formula	space group	functional	remark	result
ScPtAgIn	F-43m	HSE12	-	unit cell volume 291.7 Å³; number of atoms in the cell 16; volume per atom 18.23 Å³
NaGeB₃	#166	r2SCAN+rVV10	-	unit cell volume (hexagonal axes, Z = 6) 367.5 Å³; volume per atom 12.25 Å³
Heusler MnCo2Si	Fm-3m	DFT (PBEsol)	-	unit cell volume 173.4 Å³; number of formula units Z 4
ordered Ba₀.₇₅Ca₀.₂₅Se	#123	DFT-LDA	-	unit cell volume 256.6 Å³; number of atoms in the cell 8; volume per atom 32.08 Å³
La₂ScIn₃Te₆	#8	PET-OMat-S (machine-learned potential)	-	unit cell volume (Z = 2) 865.6 Å³
AuPd₂Zn	#123	r2SCAN+SOC	-	unit cell volume (Z = 1) 60.77 Å³
VMoN	#129	SG4	-	unit cell volume (6 atoms) 65.04 Å³
K₂Be₂TeS₄	#63	r2SCAN+rVV10	-	unit cell volume 837.4 Å³; number of atoms in the cell 36
NiAs-type AlP	-	LAK	-	unit cell volume (4 atoms) 63.71 Å³
Ni₂ZrSi	#194	DFT (r2SCAN)	-	unit cell volume 109.8 Å³; number of atoms in the cell 8
MgMnMo₂N₄	#164	DFT (PBEsol)	-	unit cell volume 74.87 Å³; number of formula units Z 1
Al2SnS	I-42d	DFT-LDA	-	unit cell volume (16 atoms) 380.4 Å³
Ba₂ZrRuO₆	#123	MACE-MPA-0 (machine-learned potential)	-	unit cell volume (10 atoms) 144.9 Å³; volume per atom 14.49 Å³
Ti₂AgCu	#99	DFT (PBEsol)	-	unit cell volume 60.33 Å³; number of atoms in the cell 4; volume per atom 15.08 Å³
LuSc₂F₉	#65	DFT (PBEsol)	-	unit cell volume 414.4 Å³; number of atoms in the cell 24
C8H6Cl2O4	Pnma	r2SCAN+rVV10	-	unit cell volume 854.4 Å³; number of atoms in the cell 80
HoNiCu₄	#65	DFT (r2SCAN)	-	unit cell volume (12 atoms) 168.4 Å³; volume per atom 14.03 Å³
ordered LiTa₀.₅Nb₀.₅O₃	#12	DFT (PBE)	-	unit cell volume (40 atoms) 502.0 Å³
LiCrTe2	P-3m1	r2SCAN+rVV10	-	unit cell volume 92.40 Å³; number of atoms in the cell 4
Ti₃Mn	#71	HSEsol	-	unit cell volume (8 atoms) 117.4 Å³
NaInSnTe₄	#82	DFT (r2SCAN)	-	unit cell volume (14 atoms) 544.3 Å³
Ca₂VN₃	#63	DFT (r2SCAN)	-	unit cell volume (24 atoms) 311.3 Å³
Mg₄AuSn	#97	PET-OMat-S (machine-learned potential)	-	unit cell volume 269.3 Å³; number of atoms in the cell 12
LiSrSb	#194	LAK	-	unit cell volume (Z = 2) 174.5 Å³
Nb₅S₂	#139	r2SCAN+rVV10	-	unit cell volume 240.0 Å³; number of formula units Z 2
C14H8O2	P21/c	PET-OMat-S+D3(BJ) (machine-learned potential)	doubtful: it relaxed to a cell whose proportions differ from the given one's by over 8%	unit cell volume (48 atoms) 450.1 Å³; volume per atom 9.378 Å³
Ti5Ge3C	P63/mcm	DFT (PBEsol)	-	unit cell volume (Z = 2) 253.9 Å³
La₂Ag₃Pd₃Al₄	#38	vdW-DF-C09	-	unit cell volume (Z = 2) 457.0 Å³
LiAgSb₂	#129	PET-OMAD-S (machine-learned potential)	-	unit cell volume 169.8 Å³; number of atoms in the cell 8; volume per atom 21.23 Å³
BaPt2O5	P-1	DFT (r2SCAN)	-	unit cell volume (16 atoms) 247.0 Å³
CeHfN₂	#123	PET-OMat-S (machine-learned potential)	-	unit cell volume (4 atoms) 55.16 Å³
GeAsSe	#52	rev-vdW-DF2	-	unit cell volume (24 atoms) 621.3 Å³; volume per atom 25.89 Å³